Computed values

Formula  Symmetry  Case  Functional  Remark  Result
ClMoO4Sm  C2/m  temperature: 300 K  r2SCAN  -  phonon frequency below which 50% of the heat is carried for a grain size of 100 nm 47 cm-1; phonon frequency below which 90% of the heat is carried for a grain size of 100 nm 209 cm-1
carbon diselenide  I-42d  (112)-oriented surface  r²SCAN+rVV10  may be polar  surface formation energy 0.30 J/m^2
Ag12Al3Sn  P4/mmm  -  r2SCAN  -  enthalpy of formation 0.00 eV atom⁻¹
Co4Ir2NiRh  P4/mmm  -  r2SCAN  -  resistivity × MFP, worst axis 9.39 ×10⁻¹⁶ Ω m²; current spin polarization 25 %
CoSi3Tb  I4mm  (112)-oriented surface, spin-paired calculation  r2SCAN  -  surface formation energy 1.42 J/m^2
BaMg17Y  R3m  -  r2SCAN  -  resistivity × MFP, worst axis 25.4 ×10⁻¹⁶ Ω m²
O3-NaRhO2  R-3m  Rh vacancy, in the growth that favours it most  r²SCAN with HSE06 band edges  -  E_form at the VBM (q = -3) 7.23 eV
ScCoCuIn  F-43m  (110) surface, 6.6 Å film  N12  -  net magnetic moment μ 0.00 μ_B/atom
NdFe3(BO3)4  R32  at 300 K  r²SCAN+U  -  third-order force as a percentage of the second-order force for classical thermal displacements 13; percentage contribution of four-phonon processes to the scattering of heat-carrying phonons 16; coherence contribution to lattice thermal conductivity in percent 15
NiPSe3  C2/m  -  r²SCAN+rVV10  not the ground state; without LO-TO splitting  maximum zone-center phonon frequency (no LO-TO splitting) 505 cm-1
quartz-type boron arsenate  -  point defect Be_B, at the chemical potential limit most favorable to the defect  r²SCAN with HSE06 band edges  further charges may be stable  E_form at the VBM (q = +1) 2.27 eV; E_form at the VBM (q = 0) 1.70 eV; E_form at the VBM (q = -1) 3.68 eV
Br6HgOs  C2/c  -  r²SCAN+rVV10  -  average volume of mercury atoms by Bader partitioning 25.9 Å3; average volume of osmium atoms by Bader partitioning 15.3 Å3; average volume of bromine atoms by Bader partitioning 33.4 Å3
Co2MnMo  P4/mmm  -  r2SCAN  doubtful  net magnetic moment μ 0.04 μ_B/atom
Mg7N2Sc  P-3m1  -  PBEsol  -  compression modulus 58 GPa
amorphous Si68Nb27La5 oxide  -  -  r²SCAN+rVV10  a learned potential made the glass; the cells have voids  mass density 2.89 g/cm^3
Rh4Pd3  R-3m  -  PBEsol  -  net magnetic moment μ 0.00 μ_B/atom
Sr2NiZn2As3  P63/mmc  -  r2SCAN  the magnetic order is undecided  highest magnetic moment on any atom 0.22 μB; saturation magnetic polarisation J_s 0.02 T; absolute value of the spin polarization at E_F 59 %; energy of the lowest non-ferromagnetic order relative to the ferromagnetic state 0.0 meV per magnetic atom
fluorite-type PbF2 (111) with a Bi (0001) overlayer  -  -  r²SCAN+rVV10  this method failed a lab check: a work of adhesion's change between two substrates  work of separation 0.270 J/m^2; adhesion work (no more than twice the surface energy of the metal) 0.274 J/m^2; contact angle θ 96.8 °
AgPS3  P4_2/mnm  -  r²SCAN+rVV10  -  ratio of bulk modulus to shear modulus 6.24; longitudinal acoustic velocity 2.76 km s⁻¹; transverse sound velocity 1.00 km s⁻¹; average acoustic velocity 1.14 km s⁻¹; Debye temperature 119 K; minimum lattice thermal conductivity 0.33 W/mK
La2N2Pd  I4/mmm  -  r2SCAN  -  zz component of the La electric-field-gradient tensor in its principal axis system 12.6 ×10²¹ V/m²; EFG asymmetry (La) 0.00; magnitude of the La quadrupole coupling constant 62.5 MHz; highest-frequency La NQR line 13.4 MHz; zz component of the N electric-field-gradient tensor in its principal axis system 2.83 ×10²¹ V/m²; EFG asymmetry (N) 0.00
Ga3MgY2Zn4  P-4m2  -  r2SCAN  -  L* value 78; CIELAB a* (+ red, − green) 0.00; CIELAB b* 1; CIE 1976 a,b chroma 1
B2FeNiO6  R-3  -  r2SCAN  -  Curie transition temperature 164 K; MFA critical temperature T_c 244 K; Weiss constant θ 171 K; magnon band width 146 meV
SrCaCr(PO4)2  P-1  -  HSE06  -  size of the largest magnetic moment inside any chromium atomic sphere 3.02 μB
Ag2Br6U  R-3  -  r²SCAN+U  -  zz component of the Ag electric-field-gradient tensor in its principal axis system 1.15 ×10²¹ V/m²; EFG asymmetry (Ag) 0.00; zz component of the Br electric-field-gradient tensor in its principal axis system 10.8 ×10²¹ V/m²; EFG asymmetry (Br) 0.64; magnitude of the Br quadrupole coupling constant 80.3 MHz; highest-frequency Br NQR line 42.9 MHz
CaPt6B2  P6/mmm  at 1.5 GPa  PET-OMAD-S (machine-learned potential)  -  V/N 16.0 A^3/atom
BiO5Sc2  C2/c  -  r²SCAN+rVV10  -  theoretical electronic band gap 1.65 eV
calcium thiogallate  Fddd  point defect Vac_S, Wyck. 32h, x/a = 0.0, y/b = 0.25, z/c = 0.67  HSE06  further charges may be stable  (+2/0) defect level above the top of the valence band 1.77 eV; (+2/0) defect level below the bottom of the conduction band 2.18 eV; (0/-1) defect level above the top of the valence band 3.15 eV; (0/-1) defect level below the bottom of the conduction band 0.80 eV; (-1/-2) defect level above the top of the valence band 3.26 eV; (-1/-2) defect level below the bottom of the conduction band 0.69 eV
Au4Ga2MgY  R-3m  -  r2SCAN  -  mean Bader effective charge Q_B of Y 1.84 e; mean Bader effective charge Q_B of Mg 1.64 e; mean Bader effective charge Q_B of Au -1.08 e; mean Bader effective charge Q_B of Ga 0.43 e
K3MnO3  P2_1/c  -  r²SCAN+U  -  net magnetic moment μ 0.00 μ_B/atom
Se4ZnZr2  Fd-3m  -  r2SCAN  -  ε_2 at 0.5 eV excluding the intraband (Drude) term 25; ε_2 at 0.75 eV excluding the intraband (Drude) term 12; ε_2 at 1 eV excluding the intraband (Drude) term 5.8; ε_2 at 1.25 eV excluding the intraband (Drude) term 2.1; ε_2 at 1.5 eV excluding the intraband (Drude) term 1.1; ε_2 at 2 eV excluding the intraband (Drude) term 0.45
WNi4/GaP (001) interface  -  -  r²SCAN with HSE06 band edges  this method failed its lab check  n-SBH 1.36 eV; p-SBH 0.87 eV
BaBiO3  R3  -  r2SCAN  -  enthalpy of formation -1.90 eV atom⁻¹